Computed values

Compound & Symmetry & Case & Theory & Result \\
\hline
Ti3MnFe2N & Fd-3m & double counting: fixed, bands: pbesol, kelvin: 600 & PBEsol+DMFT at 600 K with a fixed double counting, paramagnetic & DMFT bandgap E$_{g}$ in the PM phase 0.0 eV; DMFT mass enhancement 1/Z 1.80; γ$_{DMFT}$ per f.u. 50.1 mJ/(mol K²); largest dynamically screened local magnetic moment along a single axis in the paramagnetic phase (DMFT) 1.10 Bohr magnetons; max. local √⟨m_z²⟩ (DMFT) 2.29 Bohr magnetons \\
Ga$_{2}$Ca$_{3}$Si$_{3}$O$_{12}$ garnet & - & - & r2SCAN & VB1–VB2 splitting 0.00 eV \\
CaGaGe & C2/m & - & r2SCAN & small-sphere absorption in water over the 400–700 nm range 9.4 μm²/μm³; small-sphere absorption in water over the 700–1350 nm range 3.7 μm²/μm³ \\
Al$_{5}$CuPdSr & Imm2 & - & r2SCAN & ΔH$_{f}$ -0.49 eV atom⁻¹ \\